Compound & Space group & Case & Theory & Result \\
\hline
Cs2LiAlBr6 & Fm-3m, #225 & - & r²SCAN+rVV10 shifted to the HSE06 gap & energy at which direct absorption first reaches 10 per micrometre 5.03 eV; α at 589 nm (direct transitions only) 0.00 per μm; maximum theoretical PV efficiency for a 0.5-micrometer-thick absorber (direct absorption only) 0.0 % \\
Mn3AlTe6 & Pm & at 4.5 GPa & v2-sregTM & total magnetic moment per atom 0.9 μB per atom \\
CaFexMg1−xSi2O6 (x = 0.25) & C2/c, #15 & random-alloy phase & r²SCAN+U & average nearest-neighbor distance d(Fe–O) 2.13 Å; average nearest-neighbor distance d(Mg–O) 2.08 Å \\
Ag4CuF5 & I4/m & - & r2SCAN meta-GGA & shortest Cu–F bond length 1.86 Å; shortest Ag–F bond length 2.36 Å \\
UPu2S4 & Pbam, #55 & - & r2SCAN meta-GGA & S 3p orbital occupancy per atom 4.4; occupied S 3p band center relative to the Fermi level -4.10 eV \\
LuBiC3N6 & R3, #146 & (0001) plane strained biaxially by -2% & WC & theoretical band gap 2.8 eV \\
(01-12) In9Sn7OTe15 surface & R3m, #160 & - & r²SCAN+rVV10 & surface energy 0.4 J/m^2 \\
Er3Co2Ge4 & C2/m & - & r2SCAN meta-GGA & plasma frequency 2.23 eV; rms electron group velocity at EF 2.76 ×10⁵ m/s; resistivity–mean free path product (ρλ) 30.1 ×10⁻¹⁶ Ω m²; minimum unscreened plasma frequency 1.74 eV; maximum Drude plasma frequency 2.58 eV; resistivity–mean free path product along the best axis 23.9 ×10⁻¹⁶ Ω m² \\
LaSbO4 & P21/c, #14 & - & DD-RSH-CAM with spin-orbit coupling & theoretical band gap 5.4 eV \\
Pd2CuAu4 & C2/m, #12 & - & r2SCAN meta-GGA & elastic modulus c11 213 GPa; elastic modulus c12 155 GPa; elastic modulus c13 126 GPa; elastic modulus c22 193 GPa; elastic modulus c23 146 GPa; elastic modulus c33 216 GPa \\
Sr2Hf3S8 & C2/m & at 2 GPa & DFT (PBEsol) & cell volume per atom 24 Å3/atom \\
ordered Cd0.25Zn0.75Se & P-43m, #215 & Se 3d5/2 level & HSE06 hybrid DFT & binding energy EB (E_VBM = 0) 52.47 eV \\
Zr3Ti2Ge3 & P63/mcm, #193 & - & r2SCAN meta-GGA & shortest Ti–Ti distance 2.70 Å; shortest Zr–Ge bond length 2.74 Å \\
Ca2V3O8 & P63 & - & r²SCAN+U and HSE06 & maximum thickness-shear electromechanical coupling coefficient k² 7.3 %; largest effective transverse piezoelectric coefficient of a clamped film 1.63 C/m2; maximum thin-film energy harvesting figure of merit 6.0 GPa \\
ordered In0.375Ga0.625As & Fmm2, #42 & Ga_In^0 (site 2 of 2), 32 atoms per supercell & r²SCANh & theoretical widest DOS gap near the Fermi level EF 0.870 eV; theoretical occupied-unoccupied gap 0.870 eV \\
chalcopyrite CaGeN2 & - & - & r2SCAN meta-GGA & max. longitudinal piezo coefficient e 1.72 C/m2; longitudinal d_max 46.3 pC/N; maximum shear piezoelectric charge constant 228 pC/N; unsigned hydrostatic piezo coefficient dh 0.0 pC/N; longitudinal g_max 180 mV m/N; maximum k_t² 9.5 % \\